First-principles data

Task: estimate the r²SCAN+rVV10 result for Au2SbO3 in P21/c.
Answer: unit-cell volume (Z = 12) 977.8 Å³

Task: estimate the r2SCAN result for SrPd₅Pt₃TlSi₈ in P1.
Answer: unit-cell volume 322.4 Å³, number of formula units Z 1 and volume per atom 17.91 Å³

Task: estimate the PBEsol result for Ca₂MnZnO₂SeS in P3m1.
Answer: unit-cell volume (Z = 2) 287.3 Å³

Q: What does r2SCAN give for CrB₂ in P6₃/mmc?
A: The unit-cell volume is 48.24 Å³ and the number of atoms in the cell is 6.